Crystal, Symmetry, Theory, Result
LiCuPu2O2Se2, #115, DFT-r2SCAN, absolute value of the spin moment μS at the Pu site (SOC included) 4.18 μ_B; net μ_spin (SOC) 9.67 μB per formula unit
HfTaZn4, #216, DFT-r2SCAN, absolute value of the spin moment μS at the Hf site (SOC included) 0.27 μ_B; absolute value of the spin moment μS at the Ta site (SOC included) 0.61 μ_B
MnSnTeO6, #150, r2SCAN+U, absolute value of the spin moment μS at the Mn site (SOC included) 4.23 μ_B; net μ_spin (SOC) 1.67 μB per formula unit
CeAgSn, #186, DFT-r2SCAN, absolute value of the spin moment μS at the Ce site (SOC included) 1.05 μ_B
Zr3TiSb2, Immm, DFT-r2SCAN, absolute value of the spin moment μS at the Ti site (SOC included) 0.82 μ_B
(O2)Bi2F6, #64, r2SCAN+rVV10, absolute value of the spin moment μS at the O site (SOC included) 0.55 μ_B
Fr2AgF4, #64, DFT-r2SCAN, absolute value of the spin moment μS at the Ag site (SOC included) 0.56 μ_B; net μ_spin (SOC) 0.99 μB per formula unit
Rb2LiCrI6, C2/m, r2SCAN+U+rVV10, absolute value of the spin moment μS at the Cr site (SOC included) 3.22 μ_B
Yb2LuBiO6, #14, DFT-r2SCAN, absolute value of the spin moment μS at the Yb site (SOC included) 0.79 μ_B
CeMnI6, #162, r2SCAN+U+rVV10, absolute value of the spin moment μS at the Mn site (SOC included) 4.59 μ_B; net μ_spin (SOC) 5.00 μB per formula unit
FrNiInF6, #74, r2SCAN+U, absolute value of the spin moment μS at the Ni site (SOC included) 1.74 μ_B
LaMgCrSnO6, Pc, r2SCAN+U, absolute value of the spin moment μS at the Cr site (SOC included) 2.40 μ_B; net μ_spin (SOC) 3.00 μB per formula unit
Li3Cr2PuSe6, #12, DFT-r2SCAN, absolute value of the spin moment μS at the Cr site (SOC included) 3.04 μ_B; absolute value of the spin moment μS at the Pu site (SOC included) 4.57 μ_B; net μ_spin (SOC) 10.86 μB per formula unit
YBi2NiO6, #146, r2SCAN+U, absolute value of the spin moment μS at the Ni site (SOC included) 1.74 μ_B; absolute value of the spin moment μS at the O site (SOC included) 0.15 μ_B
AgAm2Cl8, C2/m, r2SCAN+rVV10, absolute value of the spin moment μS at the Ag site (SOC included) 0.29 μ_B; absolute value of the spin moment μS at the Am site (SOC included) 5.50 μ_B; net μ_spin (SOC) 10.66 μB per formula unit
Hf4FeCo2, #166, DFT-r2SCAN, absolute value of the spin moment μS at the Fe site (SOC included) 1.01 μ_B; absolute value of the spin moment μS at the Co site (SOC included) 0.91 μ_B
CsNaNpF6, #163, r2SCAN+U, absolute value of the spin moment μS at the Np site (SOC included) 2.45 μ_B; net μ_spin (SOC) 2.87 μB per formula unit
K2PbNpO6, Fm-3m, DFT-r2SCAN, absolute value of the spin moment μS at the Np site (SOC included) 0.95 μ_B
RbUI4, #12, r2SCAN+rVV10, absolute value of the spin moment μS at the U site (SOC included) 2.71 μ_B
V2Pd5Pt4, P2/m, DFT-r2SCAN, absolute value of the spin moment μS at the V site (SOC included) 0.86 μ_B
Ra2Cr2OSe2F2, #139, DFT-r2SCAN, absolute value of the spin moment μS at the Cr site (SOC included) 3.06 μ_B
RbFeNbTe3, #11, r2SCAN+rVV10, absolute value of the spin moment μS at the Fe site (SOC included) 2.95 μ_B; absolute value of the spin moment μS at the Nb site (SOC included) 0.71 μ_B; net μ_spin (SOC) 2.00 μB per formula unit
Sr2YbOsO6, #14, DFT-r2SCAN, absolute value of the spin moment μS at the Yb site (SOC included) 0.79 μ_B; absolute value of the spin moment μS at the Os site (SOC included) 1.27 μ_B
WFe2Be, #225, DFT-r2SCAN, absolute value of the spin moment μS at the Fe site (SOC included) 1.98 μ_B